DFT results

At the r²SCAN-L level, ZnZr4N5 (P2/m, No. 10) shows a total magnetic moment per formula unit of 0.00 μB. At the r²SCAN level, LiPr2IrO6 (P21/c, No. 14) (remark: 4f moments left out; the magnetic order is undecided) shows a total magnetic moment per formula unit of 2.0 μB. According to r²SCAN, CaRu2 (Fd-3m, No. 227) has a total magnetic moment per formula unit of 1.9 μB. At the r²SCAN level, Sr2TiReO6 (P4/mcc, No. 124) shows a total magnetic moment per formula unit of 0.00 μB. At the rVV10 level, MoGaOBr4 (C2, No. 5) (remark: another spin order may be lower) shows a total magnetic moment per formula unit of 1.00 μB. At the r²SCANh level, In2TiO5 (Pnma, No. 62) shows a total magnetic moment per formula unit of 0.00 μB. At the r²SCAN level, V6GaC4 (Cmcm) shows a total magnetic moment per formula unit of 0.00 μB. According to r²SCAN, Li12O5N2 (Pmmm, No. 47) has a total magnetic moment per formula unit of 0.00 μB. At the r²SCAN+rVV10 level, NiTiF6 (R-3, No. 148) shows a total magnetic moment per formula unit of 0.00 μB. At the vdW-DF3-opt2 level, MoSeS (P3m1) shows a total magnetic moment per formula unit of 0.00 μB. According to r²SCAN, Sc3NiAl4Si (P-6) has a total magnetic moment per formula unit of 0.00 μB. According to r²SCAN+D4, YCuSe2 (P21/c, No. 14) has a total magnetic moment per formula unit of 0.00 μB. According to r²SCAN, InZr3N4 (Pm-3m, No. 221) has a total magnetic moment per formula unit of 0.00 μB. At the r²SCAN level, Tl2Ba2CuO6 (I4/mmm) shows a total magnetic moment per formula unit of 0.00 μB. At the r²SCAN level, Ta2RhIrSn2 (F-43m, No. 216) shows a total magnetic moment per formula unit of 0.00 μB. At the HSE06 level, CaB4O7 (P41212, No. 92) shows a total magnetic moment per formula unit of 0.00 μB.